Computed values

HSE06 predicts that Ba4Sn3GeO12 (space group P1, No. 1) has a conventional cell volume of 368.1 Å³, a number of formula units Z of 1 and a volume per atom of 18.41 Å³.

SevenNet-0 (machine-learned potential) predicts that MnNiCu2 (space group I4/mmm, No. 139) has a unit cell volume (Z = 2) of 97.09 Å³ and a volume per atom of 12.14 Å³.

r²SCANh predicts that double perovskite Ba2InSbO6 has a volume of the unit cell (Z = 4) of 564.8 Å³.

MACE-MPA-0 (machine-learned potential) gives PbZrO3 (space group P4mm) a unit cell volume (Z = 1) of 75.96 Å³.

SevenNet-0+D3(BJ) (machine-learned potential) predicts that MoSSe (space group P-6m2) has a unit cell volume of 111.6 Å³ and a number of atoms in the cell of 6.

r²SCAN predicts that AuIn2 (space group Fm-3m) has a unit cell volume of 283.9 Å³ and a number of atoms in the cell of 12.

PBE+D3(BJ) predicts that MoReTe4 (space group Cm, No. 8) has a unit cell volume of 294.1 Å³ and a number of formula units Z of 2.

r²SCAN gives Rh3Pd2Pt3 (space group C2/m, No. 12) a volume of the conventional unit cell (16 atoms) of 234.9 Å³ and a volume per atom of 14.68 Å³.

PET-OMAD-S (machine-learned potential) predicts that CsTlSnCl6 (space group F-43m, No. 216) has a volume of the unit cell (Z = 4) of 1034 Å³.

r²SCAN+U+rVV10 predicts that Fe11O12 (space group P-1) has a unit-cell volume of 235.3 Å³ and a number of formula units Z of 1.

rVV10 gives YBi2O4Cl (space group P4/mmm, No. 123) a unit cell volume of 137.0 Å³ and a number of atoms in the cell of 8.

PBE+D3(BJ) predicts that CdMgCl4 (space group C2/m, No. 12) has a cell volume V of 284.8 Å³ and a number of atoms in the cell of 12.

r²SCAN+rVV10 predicts that HgIn2S3I2 (space group C2, No. 5) has a volume of the conventional unit cell of 488.6 Å³ and a number of atoms in the cell of 16.

BEEF-vdW gives Al4AsSb3 (space group P3m1) a unit cell volume of 230.3 Å³ and a number of formula units Z of 1.

LDA predicts that D022 niobium trialuminide (space group I4/mmm, No. 139) has a conventional cell volume (8 atoms) of 122.5 Å³.

r²SCAN+U+rVV10 predicts that Mn3Ge5Br16 (space group Cm) has a volume of the unit cell (Z = 2) of 1399 Å³ and a volume per atom of 29.15 Å³.